Computed values

When trigonal PdZnSrF6 in P312 is calculated with r2SCAN meta-GGA, the in-plane (ab) hole effective mass is 14 m0 and the hole effective mass along [001] is 19 m0.
We ran r²SCAN+rVV10 on orthorhombic AlInBa2Te5 in Cmc21 and found that its hole effective mass along [001] is 0.93 m0, its hole effective mass along a is 0.96 m0 and its b-axis hole effective mass is 2.1 m0.
When Cs2RbGaBr4 in Imma is calculated with r²SCAN+rVV10, the b-axis hole effective mass is 2.8 m0, the hole effective mass along a is 2.8 m0 and the hole effective mass along [001] is 3.2 m0.
We ran r²SCAN+rVV10 on C17H18N2OS in P-1 and found that its hole effective mass along a direction 6° from [110] is 14 m0.
When orthorhombic disulfur dichloride in Fdd2 is calculated with r²SCAN+rVV10, the b-axis hole effective mass is 4.8 m0, the hole effective mass along [001] is 6.4 m0 and the hole effective mass along a is 12 m0.
When MnFe3Te4 in Cm is calculated with r2SCAN meta-GGA, the b-axis hole effective mass is 0.94 m0, the effective mass of holes along c* is 2.7 m0 and the hole effective mass along a is 18 m0.
We ran r²SCAN+rVV10 on monoclinic C9H6IN in P21/c and found that its b-axis hole effective mass is 0.74 m0, its mh at 4° to [001] is 1.3 m0 and its mh* (4° from a*) is 9.6 m0.
We ran r²SCAN+U on rhombohedral NiNa4F6 in R-3c and found that its in-plane (ab) hole effective mass is 7.7 m0 and its hole effective mass along [001] is 4.8 m0.
We ran r2SCAN meta-GGA on monoclinic RbYS2O8 in P2/c and found that its hole effective mass along [001] is 7.0 m0 and its b-axis hole effective mass is 28 m0.
We ran r2SCAN meta-GGA on Na4Tl3CoO8 in R-3m and found that its in-plane (ab) hole effective mass is 5.9 m0.
When monoclinic MnCuP2O7 in C2 is calculated with r²SCAN+U, the b-axis hole effective mass is 4.9 m0, the hole effective mass along a direction 13° from [101] is 12 m0 and the hole effective mass along a direction 10° from [10−1] is 33 m0.
When Tl3Ho2PuS6 in C2/m is calculated with r²SCAN+rVV10, the b-axis hole effective mass is 30 m0 and the hole effective mass along a is 47 m0.
We ran r²SCAN+rVV10 on monoclinic FeRbTe2 in C2/c and found that its mh at 12° to [001] is 0.52 m0, its b-axis hole effective mass is 0.87 m0 and its mh* (12° from a*) is 3.6 m0.
We ran r²SCAN+rVV10 on C8H9ClO2 in Pnma and found that its hole effective mass along [001] is 1.9 m0, its hole effective mass along a is 2.4 m0 and its b-axis hole effective mass is 4.9 m0.
When monoclinic NbNa5O5 in C2/c is calculated with r2SCAN meta-GGA, the mh* (6° from a*) is 4.7 m0, the mh at 6° to [001] is 21 m0 and the b-axis hole effective mass is 41 m0.
When triclinic Na2Co(SeO4)2·2H2O in P-1 is calculated with r²SCAN+U, the hole mass 5° off the (010) normal is 17 m0 and the hole effective mass along a direction 3° from [101] is 30 m0.